Simulation summary

Q: What does DFT-r2SCAN give for Rh2ZnSn (space group P4/mmm)?
A: The absorption of a small sphere in water (400 to 700 nm) is 17 μm²/μm³ and the absorption of a small sphere in water (700 to 1350 nm) is 6.1 μm²/μm³.